r²SCAN predicts that trigonal Mg4STe3 in P3m1 has a unit-cell volume of 246.3 Å³ and a number of formula units Z of 1.